Computed values

crystal	symmetry	theory	result
SrCa6La	C2/m	r²SCAN	elastic stiffness C11 31.3 GPa; elastic stiffness C12 14.3 GPa; elastic stiffness C13 6.5 GPa; elastic stiffness C22 23.4 GPa; elastic stiffness C23 15.7 GPa; elastic stiffness C33 29.2 GPa
hexagonal Sn3Au7Y3	P6_3/m	r²SCAN	elastic stiffness C11 136 GPa; elastic stiffness C12 101 GPa; elastic stiffness C13 69.6 GPa; elastic stiffness C33 118 GPa; elastic stiffness C44 30.2 GPa
lisitsynite (KSi2BO6)	-	r²SCAN	elastic stiffness C11 128 GPa; elastic stiffness C12 10.7 GPa; elastic stiffness C13 25.6 GPa; elastic stiffness C22 146 GPa; elastic stiffness C23 26.4 GPa; elastic stiffness C33 157 GPa
tetragonal Al4RhCo3	P4/mmm	r²SCAN	elastic stiffness C11 310 GPa; elastic stiffness C12 131 GPa; elastic stiffness C13 121 GPa; elastic stiffness C33 364 GPa; elastic stiffness C44 145 GPa; elastic stiffness C66 152 GPa
Sr3Ni4Ge4	Immm	r²SCAN	elastic stiffness C11 148 GPa; elastic stiffness C12 42.4 GPa; elastic stiffness C13 65.2 GPa; elastic stiffness C22 116 GPa; elastic stiffness C23 53.3 GPa; elastic stiffness C33 144 GPa
Ti2Ta3Mo4	P-3m1	r²SCAN	elastic stiffness C11 272 GPa; elastic stiffness C12 169 GPa; elastic stiffness C13 153 GPa; elastic stiffness C33 320 GPa; elastic stiffness C44 61.0 GPa; elastic stiffness C14 -22.0 GPa
orthorhombic AlAgY2	Pmma	r²SCAN	elastic stiffness C44 32.2 GPa; elastic stiffness C55 16.0 GPa; elastic stiffness C66 53.7 GPa
tetragonal BiSrSb2	P4/mmm	r²SCAN+rVV10	elastic stiffness C11 61.2 GPa; elastic stiffness C12 40.5 GPa; elastic stiffness C13 47.3 GPa; elastic stiffness C33 66.9 GPa; elastic stiffness C44 25.8 GPa; elastic stiffness C66 7.9 GPa